Calculated properties

PET-OMat-S (machine-learned potential) run on rutile RuO2, (001) in-plane biaxial strain of -2.25% finished: strain energy = 14.61 meV per atom, mean biaxial stress (tension positive) = -10.26 GPa
r2SCAN with HSE06 band edges run on zinc-blende BeSe, Cu(Be) center (remark: further charges may be stable) finished: unpaired-electron count n_unp at a net charge of 0 = 1, unpaired-electron count n_unp at a net charge of -1 = 0.00